{"compound": "CuSi2Ti", "space_group": "No. 139", "method": "r2SCAN meta-GGA", "energy above the convex hull [meV atom⁻¹]": 96, "cohesive energy per atom [eV/atom]": 4.82, "electronic density of states at the Fermi level N(E_F) [per eV per atom]": 0.35, "bare Sommerfeld coefficient [mJ/(mol K²)]": 3.24, "density [g/cc]": 5.07}
{"compound": "AlFe4", "space_group": "No. 87", "method": "r2SCAN meta-GGA", "energy above the convex hull [meV atom⁻¹]": 68, "cohesive energy per atom [eV/atom]": 4.54, "electronic density of states at the Fermi level N(E_F) [per eV per atom]": 0.64, "bare Sommerfeld coefficient [mJ/(mol K²)]": 7.50, "density [g/cc]": 6.83}
{"compound": "CS3Sc8Te3", "space_group": "No. 166", "method": "r2SCAN meta-GGA", "energy above the convex hull [meV atom⁻¹]": 84, "cohesive energy per atom [eV/atom]": 5.16, "electronic density of states at the Fermi level N(E_F) [per eV per atom]": 0.47, "bare Sommerfeld coefficient [mJ/(mol K²)]": 16.5, "density [g/cc]": 4.33, "formation energy E_f calculated with spin–orbit coupling (SOC) [eV/atom]": -1.456}
{"compound": "C2SeTe3Y6", "space_group": "No. 12", "method": "r2SCAN meta-GGA", "energy above the convex hull [meV atom⁻¹]": 0.0, "cohesive energy per atom [eV/atom]": 5.47, "electronic density of states at the Fermi level N(E_F) [per eV per atom]": 0.40, "bare Sommerfeld coefficient [mJ/(mol K²)]": 11.3, "density [g/cc]": 5.91, "formation energy E_f calculated with spin–orbit coupling (SOC) [eV/atom]": -1.356}
{"compound": "Co4GaS8", "space_group": "No. 216", "method": "r2SCAN meta-GGA", "energy above the convex hull [meV atom⁻¹]": 42, "cohesive energy per atom [eV/atom]": 4.01, "electronic density of states at the Fermi level N(E_F) [per eV per atom]": 0.77, "bare Sommerfeld coefficient [mJ/(mol K²)]": 23.7, "density [g/cc]": 4.31}
{"compound": "AlBaCuSi2", "space_group": "No. 119", "method": "r2SCAN meta-GGA", "energy above the convex hull [meV atom⁻¹]": 55, "cohesive energy per atom [eV/atom]": 4.09, "electronic density of states at the Fermi level N(E_F) [per eV per atom]": 0.19, "bare Sommerfeld coefficient [mJ/(mol K²)]": 2.20, "density [g/cc]": 4.75}
{"compound": "Au2CuGa", "space_group": "No. 225", "method": "r2SCAN meta-GGA", "energy above the convex hull [meV atom⁻¹]": 55, "cohesive energy per atom [eV/atom]": 3.48, "electronic density of states at the Fermi level N(E_F) [per eV per atom]": 0.27, "bare Sommerfeld coefficient [mJ/(mol K²)]": 2.48, "density [g/cc]": 14.22, "formation energy E_f calculated with spin–orbit coupling (SOC) [eV/atom]": -0.090}
{"compound": "ordered Mg1.5Zn0.5Ga", "space_group": "No. 72", "method": "r2SCAN meta-GGA", "energy above the convex hull [meV atom⁻¹]": 65, "cohesive energy per atom [eV/atom]": 2.15, "electronic density of states at the Fermi level N(E_F) [per eV per atom]": 0.30, "bare Sommerfeld coefficient [mJ/(mol K²)]": 2.13, "density [g/cc]": 4.02}
{"compound": "Co5Ni7", "space_group": "Cmmm", "method": "r2SCAN meta-GGA", "energy above the convex hull [meV atom⁻¹]": 19, "cohesive energy per atom [eV/atom]": 4.69, "electronic density of states at the Fermi level N(E_F) [per eV per atom]": 0.80, "bare Sommerfeld coefficient [mJ/(mol K²)]": 22.6, "density [g/cc]": 9.22}
{"compound": "Ca2Cu7Al3", "space_group": "P2/m", "method": "r2SCAN meta-GGA", "energy above the convex hull [meV atom⁻¹]": 5, "cohesive energy per atom [eV/atom]": 3.77, "electronic density of states at the Fermi level N(E_F) [per eV per atom]": 0.45, "bare Sommerfeld coefficient [mJ/(mol K²)]": 12.6, "density [g/cc]": 5.34}
{"compound": "FeTaZr2", "space_group": "No. 99", "method": "r2SCAN meta-GGA", "energy above the convex hull [meV atom⁻¹]": 111, "cohesive energy per atom [eV/atom]": 5.97, "electronic density of states at the Fermi level N(E_F) [per eV per atom]": 0.83, "bare Sommerfeld coefficient [mJ/(mol K²)]": 7.80, "density [g/cc]": 9.35, "formation energy E_f calculated with spin–orbit coupling (SOC) [eV/atom]": 0.029}
{"compound": "Co3Pt2Rh2", "space_group": "No. 12", "method": "r2SCAN meta-GGA", "energy above the convex hull [meV atom⁻¹]": 38, "cohesive energy per atom [eV/atom]": 5.26, "electronic density of states at the Fermi level N(E_F) [per eV per atom]": 0.94, "bare Sommerfeld coefficient [mJ/(mol K²)]": 15.61, "density [g/cc]": 13.89, "formation energy E_f calculated with spin–orbit coupling (SOC) [eV/atom]": -0.051}
{"compound": "C4Nb2Ti3", "space_group": "No. 12", "method": "r2SCAN meta-GGA", "energy above the convex hull [meV atom⁻¹]": 4, "cohesive energy per atom [eV/atom]": 7.24, "electronic density of states at the Fermi level N(E_F) [per eV per atom]": 0.31, "bare Sommerfeld coefficient [mJ/(mol K²)]": 6.57, "density [g/cc]": 5.98}
{"compound": "O6ScSr2Zr", "space_group": "No. 12", "method": "r2SCAN meta-GGA", "energy above the convex hull [meV atom⁻¹]": 87, "cohesive energy per atom [eV/atom]": 6.34, "electronic density of states at the Fermi level N(E_F) [per eV per atom]": 0.62, "bare Sommerfeld coefficient [mJ/(mol K²)]": 14.7, "density [g/cc]": 4.89}
{"compound": "GaPtZr", "space_group": "No. 189", "method": "r2SCAN meta-GGA", "energy above the convex hull [meV atom⁻¹]": 9, "cohesive energy per atom [eV/atom]": 5.81, "electronic density of states at the Fermi level N(E_F) [per eV per atom]": 0.21, "bare Sommerfeld coefficient [mJ/(mol K²)]": 1.50, "density [g/cc]": 11.2, "formation energy E_f calculated with spin–orbit coupling (SOC) [eV/atom]": -1.069}
{"compound": "CaCoP2Ru", "space_group": "No. 119", "method": "r2SCAN meta-GGA", "energy above the convex hull [meV atom⁻¹]": 39, "cohesive energy per atom [eV/atom]": 4.88, "electronic density of states at the Fermi level N(E_F) [per eV per atom]": 0.37, "bare Sommerfeld coefficient [mJ/(mol K²)]": 4.40, "density [g/cc]": 5.45}
{"compound": "Ca3CuNi8", "space_group": "No. 160", "method": "r2SCAN meta-GGA", "energy above the convex hull [meV atom⁻¹]": 67, "cohesive energy per atom [eV/atom]": 4.00, "electronic density of states at the Fermi level N(E_F) [per eV per atom]": 0.67, "bare Sommerfeld coefficient [mJ/(mol K²)]": 19.0, "density [g/cc]": 6.42}
{"compound": "AlCrFeV", "space_group": "No. 216", "method": "r2SCAN meta-GGA", "energy above the convex hull [meV atom⁻¹]": 58, "cohesive energy per atom [eV/atom]": 4.27, "electronic density of states at the Fermi level N(E_F) [per eV per atom]": 0.75, "bare Sommerfeld coefficient [mJ/(mol K²)]": 7.04, "density [g/cc]": 6.20}
{"compound": "Lu3PSe2", "space_group": "No. 164", "method": "r2SCAN meta-GGA", "energy above the convex hull [meV atom⁻¹]": 27, "cohesive energy per atom [eV/atom]": 5.42, "electronic density of states at the Fermi level N(E_F) [per eV per atom]": 0.34, "bare Sommerfeld coefficient [mJ/(mol K²)]": 4.86, "density [g/cc]": 9.08}
{"compound": "Co9MoTa2", "space_group": "No. 123", "method": "r2SCAN meta-GGA", "energy above the convex hull [meV atom⁻¹]": 80, "cohesive energy per atom [eV/atom]": 5.33, "electronic density of states at the Fermi level N(E_F) [per eV per atom]": 0.48, "bare Sommerfeld coefficient [mJ/(mol K²)]": 13.4, "density [g/cc]": 11.74, "formation energy E_f calculated with spin–orbit coupling (SOC) [eV/atom]": 0.001}
{"compound": "Al3CaPd4", "space_group": "No. 166", "method": "r2SCAN meta-GGA", "energy above the convex hull [meV atom⁻¹]": 61, "cohesive energy per atom [eV/atom]": 4.49, "electronic density of states at the Fermi level N(E_F) [per eV per atom]": 0.37, "bare Sommerfeld coefficient [mJ/(mol K²)]": 7.04, "density [g/cc]": 6.72}
{"compound": "TiW", "space_group": "P21/m", "method": "r2SCAN meta-GGA", "energy above the convex hull [meV atom⁻¹]": 48, "cohesive energy per atom [eV/atom]": 6.33, "electronic density of states at the Fermi level N(E_F) [per eV per atom]": 0.95, "bare Sommerfeld coefficient [mJ/(mol K²)]": 4.48, "density [g/cc]": 11.94, "formation energy E_f calculated with spin–orbit coupling (SOC) [eV/atom]": 0.005}
{"compound": "YbMo6Se8", "space_group": "R-3", "method": "r2SCAN meta-GGA", "energy above the convex hull [meV atom⁻¹]": 0.0, "cohesive energy per atom [eV/atom]": 4.56, "electronic density of states at the Fermi level N(E_F) [per eV per atom]": 0.86, "bare Sommerfeld coefficient [mJ/(mol K²)]": 30.3, "density [g/cc]": 7.34, "formation energy E_f calculated with spin–orbit coupling (SOC) [eV/atom]": -0.825}
{"compound": "B2Ru5WZr2", "space_group": "No. 127", "method": "r2SCAN meta-GGA", "energy above the convex hull [meV atom⁻¹]": 0.0, "cohesive energy per atom [eV/atom]": 6.94, "electronic density of states at the Fermi level N(E_F) [per eV per atom]": 0.22, "bare Sommerfeld coefficient [mJ/(mol K²)]": 5.1, "density [g/cc]": 10.89, "formation energy E_f calculated with spin–orbit coupling (SOC) [eV/atom]": -0.620}